Calculated properties

We ran r2SCAN on Np₃LaSr₂N₈ [Cm] and found that its volume is 18 Å³ per atom.
When NaSr4Sb3O12 [P21/c] (at 300 K) is calculated with r2SCAN, the frequency below which heat is carried (50%) is 50 cm-1 and the frequency below which heat is carried (90%) is 213 cm-1.